Simulation summary

## tetragonal In1 Pt4 Rh4 (space group I4/mmm, tetragonal)
r²SCAN results
L* (CIELAB colour): 88
color coordinate a*: -1
yellowness (b*): 3
C*_ab: 3

## tetragonal Cu2 Pr1 Sn2 (space group P4/nmm, tetragonal)
r²SCAN results
L* (CIELAB colour): 79
color coordinate a*: -1
yellowness (b*): 1
C*_ab: 1

## orthorhombic Ba2 Bi3 Pd2 (space group Cmcm, orthorhombic)
r2SCAN+rVV10 results
L* (CIELAB colour): 73
color coordinate a*: 0.00
yellowness (b*): 6
C*_ab: 6

## tetragonal Au12 Cu3 Zn1 (space group P4/mmm, tetragonal)
r²SCAN results
L* (CIELAB colour): 82
color coordinate a*: 12
yellowness (b*): 17
C*_ab: 21

## orthorhombic Al1 Ca2 Mn1 O5 (space group Ima2, orthorhombic)
r2SCAN+U results
L* (CIELAB colour): 41
color coordinate a*: -4
yellowness (b*): 14
C*_ab: 14

## orthorhombic Nb2 Ni3 Zn1 (space group Fmmm, orthorhombic)
r²SCAN results
L* (CIELAB colour): 81
color coordinate a*: -1
yellowness (b*): -4
C*_ab: 4

## monoclinic C1 La3 Te2 (space group C2/c, monoclinic)
r2SCAN+rVV10 results
L* (CIELAB colour): 63
color coordinate a*: 3
yellowness (b*): 2
C*_ab: 4

## tetragonal Au3 Rh1 Sn4 Sr2 (space group P-4m2, tetragonal)
r²SCAN results
L* (CIELAB colour): 76
color coordinate a*: 1
yellowness (b*): 5
C*_ab: 6

## SrIrPdGaSn (space group P4/nmm)
r²SCAN results
L* (CIELAB colour): 81
color coordinate a*: -2
yellowness (b*): 10
C*_ab: 10

## monoclinic Mg4 Pd1 Sn1 (space group C2/c, monoclinic)
r²SCAN results
L* (CIELAB colour): 86
color coordinate a*: 1
yellowness (b*): -1
C*_ab: 1

## monoclinic ordered TiGe0.5Si0.5 (space group P21/m, monoclinic)
r²SCAN results
L* (CIELAB colour): 75
color coordinate a*: 0.00
yellowness (b*): 6
C*_ab: 6

## orthorhombic Cu1 Sn2 Sr1 (space group Cmcm, orthorhombic)
r²SCAN results
L* (CIELAB colour): 76
color coordinate a*: -1
yellowness (b*): 3
C*_ab: 4

## Ag2ZnIn2 (space group C2/c)
r²SCAN results
L* (CIELAB colour): 92
color coordinate a*: 1
yellowness (b*): 0.00
C*_ab: 1

## tetragonal Ca1 O1 Si1 Sr2 (space group P4/mmm, tetragonal)
r²SCAN results
L* (CIELAB colour): 65
color coordinate a*: 1
yellowness (b*): -2
C*_ab: 2

## tetragonal Dy1 Pd2 Si2 (space group I4/mmm, tetragonal)
r²SCAN results
L* (CIELAB colour): 77
color coordinate a*: 3
yellowness (b*): 12
C*_ab: 12

## skutterudite BaRu4Sb12
r²SCAN results
L* (CIELAB colour): 77
color coordinate a*: -1
yellowness (b*): -3
C*_ab: 3

## tetragonal Au5 Zn3 (space group P4/mmm, tetragonal)
r²SCAN results
L* (CIELAB colour): 90
color coordinate a*: 3
yellowness (b*): 12
C*_ab: 13

## orthorhombic Cu2 In9 Y3 (space group Immm, orthorhombic)
r²SCAN results
L* (CIELAB colour): 82
color coordinate a*: 2
yellowness (b*): -1
C*_ab: 2

## tetragonal Co2 Pd1 Rh1 (space group P4/mmm, tetragonal)
r²SCAN results
L* (CIELAB colour): 86
color coordinate a*: -1
yellowness (b*): 1
C*_ab: 1

## orthorhombic ordered YGa1.5Al0.5 (space group Fmmm, orthorhombic)
r²SCAN results
L* (CIELAB colour): 73
color coordinate a*: 5
yellowness (b*): 0.00
C*_ab: 5

## orthorhombic Ir1 Mo1 Nb1 Pt1 (space group Pmmm, orthorhombic)
r²SCAN results
L* (CIELAB colour): 82
color coordinate a*: 0.00
yellowness (b*): -1
C*_ab: 1

## tetragonal As1 Sc1 Te1 (space group P4/nmm, tetragonal)
r²SCAN results
L* (CIELAB colour): 74
color coordinate a*: -3
yellowness (b*): 2
C*_ab: 4

## tetragonal Fe6 Ga1 Ge1 (space group P4/mmm, tetragonal)
r²SCAN results
L* (CIELAB colour): 85
color coordinate a*: -1
yellowness (b*): 11
C*_ab: 11

## tetragonal Hg1 Ti1 (space group P4/mmm, tetragonal)
r²SCAN results
L* (CIELAB colour): 76
color coordinate a*: -2
yellowness (b*): 5
C*_ab: 5

## orthorhombic Au2 Co1 Sc5 (space group Pbam, orthorhombic)
r²SCAN results
L* (CIELAB colour): 76
color coordinate a*: 1
yellowness (b*): 4
C*_ab: 4

## orthorhombic Ni1 Sn6 Y2 (space group Cmmm, orthorhombic)
r²SCAN results
L* (CIELAB colour): 80
color coordinate a*: 2
yellowness (b*): 3
C*_ab: 4

## cubic Cd4 F12 Na3 (space group Im-3, cubic)
r²SCAN results
L* (CIELAB colour): 8
color coordinate a*: 21
yellowness (b*): -4
C*_ab: 21

## Sr2Pt3ZnSi4 (space group P-4m2)
r²SCAN results
L* (CIELAB colour): 79
color coordinate a*: 3
yellowness (b*): 9
C*_ab: 9

## cubic In12 Rh1 Sc4 (space group Im-3m, cubic)
r²SCAN results
L* (CIELAB colour): 80
color coordinate a*: 0.00
yellowness (b*): -3
C*_ab: 3

## monoclinic As1 S1 Sb2 Y4 (space group P2/m, monoclinic)
r2SCAN+rVV10 results
L* (CIELAB colour): 65
color coordinate a*: 1
yellowness (b*): -1
C*_ab: 2

## Zr4SnC2 (space group Cmcm)
r²SCAN results
L* (CIELAB colour): 72
color coordinate a*: 0.00
yellowness (b*): -2
C*_ab: 2

## orthorhombic cobalt diphosphide (space group Pnnm, orthorhombic)
r²SCAN results
L* (CIELAB colour): 71
color coordinate a*: 1
yellowness (b*): -3
C*_ab: 3